- GaRhRuTa in I-4m2: r2SCAN shear modulus 105 GPa, Young's modulus 277 GPa, Poisson ratio 0.31, density 12.9 g/cm³, hydrostatic bulk modulus 249 GPa, universal anisotropy index 0.42
- AsBeBr3Mg2 in P-3m1: HSE06 calculated least direct gap 2.76 eV
- ZnSnP14 in Pnma, holes: HSE06 highest power factor over relaxation time (300 K) 10 ×10¹⁰ W/(m K² s), highest power factor over relaxation time (600 K) 16 ×10¹⁰ W/(m K² s), highest power factor over relaxation time (900 K) 19 ×10¹⁰ W/(m K² s)
- CuCNO in P63mc: HSE06 calculated band gap 3.3 eV